DFT results

Sb₂Se₅ in Fdd2, #43 | HSE06 | calculated energy band gap: 1.61 eV
TiGa₂MgO₆ in R3, #146, electrons in the conduction band | HSE06 + SOC | peak relaxation-time-normalized power factor at 300 K: 24 ×10¹⁰ W/(m K² s) | peak relaxation-time-normalized power factor at 600 K: 28 ×10¹⁰ W/(m K² s) | peak relaxation-time-normalized power factor at 900 K: 26 ×10¹⁰ W/(m K² s)
Bi₂SnSr in P4/mmm, #123 | r2SCAN+rVV10 | N(E_F) with SOC: 0.54 per eV per atom
amorphous Hf88Te12 oxide | r2SCAN+rVV10 (remark: a learned potential made the glass) | Cahill-Pohl minimum thermal conductivity at 300 K: 0.84 W/m·K | glass-limit thermal conductivity from Cahill's formula for T ≫ Θ_D: 0.92 W/m·K | longitudinal elastic wave speed: 4.41 km/s | transverse sound speed c_T: 2.33 km/s